DFT results

formula & symmetry & case & method & formation energy E_f [eV] \\
\hline
B2O6Rb3Y & Pnnm & neutral vacancy on the B sublattice, B-rich growth conditions & r²SCAN & 9.65 \\